Simulation summary

## SnPO5H (space group P-1)
G₀W₀@r2SCAN, before the exciton results
calculated QP gap E_g (G₀W₀, no e–h interaction): 6.80 eV